Calculated properties

NaNbSeS [P-6m2] by HSE06 hybrid DFT => total spin moment per formula unit 0.00 μB
Hf2RhPt9 [P4/mmm] by r2SCAN meta-GGA => net magnetic moment 0.00 μB/formula unit
Rb2Sr2Ca5 [P4/nmm] by r²SCAN+rVV10 (remark: the magnetic order is undecided) => net magnetic moment 0.57 μB/formula unit
Bi2RuO7 [Cmcm] by r²SCAN+rVV10 => magnetic moment per formula unit 0.00 μB
ZnIBr2Cl [C2/c] by r²SCAN+rVV10 => net magnetic moment 0.00 μB per formula unit
Bi6MnTe10 [R-3m] by r²SCAN+rVV10 => total spin moment 5.00 μB per formula unit
LaRe2Si2 [I4/mmm] by r2SCAN meta-GGA => magnetic moment per formula unit 0.00 μB
TlPb3 [Pm-3m] by r2SCAN meta-GGA => total magnetic moment 0.00 μB/formula unit
YMnPb2 [Pbam] by r2SCAN meta-GGA => magnetic moment 3.90 μB/formula unit
LuYCo4 [P-3m1] by r2SCAN meta-GGA => net magnetic moment 5.07 μB per formula unit
Sr2LaO3 [P-6m2] by r2SCAN meta-GGA => magnetic moment 0.00 μB/formula unit
SrCaRuCuO6 [R3] by r²SCANh (remark: doubtful; another spin order may be lower) => magnetic moment 1.0 μB/formula unit
Cs4PtI2 [Pbam] by DFT (PBE) => net moment per formula unit 0.00 μB
CrGaF6 [P3] by DFT (PBEsol) (remark: another spin order may be lower) => magnetic moment 3.00 μB/formula unit
Li3Y2PuS6 [C2/m] by r2SCAN meta-GGA => magnetic moment per formula unit 5.00 μB
In2ThN2 [Cm] by r2SCAN meta-GGA => total spin moment per formula unit 0.00 μB
Mg3Sb2Se6 [C2/m] by r2SCAN meta-GGA => total spin moment per formula unit 0.00 μB
NbO2Br [Pnma] by r²SCAN+rVV10 => magnetic moment 0.00 μB per formula unit
Lu2Ni9Zn8 [R-3m] by r2SCAN meta-GGA => total magnetic moment 0.00 μB per formula unit
CsMgTeF [P-42m] by r²SCAN+rVV10 => total magnetic moment 0.00 μB/formula unit
Y2AlSi [P21/m] by r2SCAN meta-GGA => magnetic moment per formula unit 0.00 μB
K2Pd3Ge [R-3m] by r²SCAN-L => magnetic moment 0.00 μB/formula unit
TaMoN2 [P4/mmm] by DFT (PBE) => total magnetic moment per formula unit 0.00 μB
3R-MoSe2 [R3m] by optB86b-vdW => total magnetic moment 0.00 μB per formula unit